Formula & Space group & Functional & rms group velocity of electrons at the Fermi energy [10⁵ m/s] & ω$_p$ (E ∥ a) [eV] & Drude plasma frequency for E ∥ b [eV] & Plasma frequency along the c axis [eV] \\
\hline
Ga$_2$SiAs & P$\bar{4}$m2 & DFT (r2SCAN) & 7.63 & 4.96 & 4.96 & 3.50 \\
Al$_{17}$Cu$_{12}$ & I$\bar{4}$3m & DFT (r2SCAN) & 7.16 & 5.46 & 5.46 & 5.46 \\
ScY$_2$S$_3$ & P6$_3$/mmc & DFT (r2SCAN) & 4.90 & 3.86 & 3.86 & 4.42 \\
Ti$_2$HfSb & Cmcm & DFT (r2SCAN) & 4.05 & 3.57 & 1.71 & 3.57 \\
alpha-MoB & - & DFT (r2SCAN) & 6.32 & 5.92 & 5.92 & 4.78 \\